Calculated properties

With MACE-MPA-0 (machine-learned potential), we obtain for ilmenite-type LiNbO3 [R-3] a volume of the unit cell (hexagonal axes) of 352.5 Å³, a number of formula units Z of 6 and a volume per atom of 11.75 Å³.
With r2SCAN meta-GGA, we obtain for Cs2SnP2 [Ibam] a cell volume (20 atoms) of 755.0 Å³.
Calculations on GaBr [Cmcm] with r²SCAN+rVV10 yield a unit cell volume (Z = 4) of 211.4 Å³.
With MACE-MPA-0 (machine-learned potential), we obtain for Ni$_{2}$CuInSb [P3m1] a volume of the unit cell of 81.06 Å³ and a number of formula units Z of 1.
Calculations on AuBiAs [P2$_{1}$3] with HSE06 hybrid DFT yield a volume of the unit cell (12 atoms) of 285.9 Å³ and a volume per atom of 23.82 Å³.
Calculations on BiSbTe$_{3}$ [R3m] with DFT-LDA yield a conventional cell volume (hexagonal axes) of 471.9 Å³ and a number of formula units Z of 3.
With DFT (PBE), we obtain for rock-salt NaBr [Fm-3m] a cell volume V (Z = 4) of 219.9 Å³.
Calculations on B3O4F [Ama2] with r2SCAN meta-GGA yield a cell volume V (32 atoms) of 239.4 Å³ and a volume per atom of 7.480 Å³.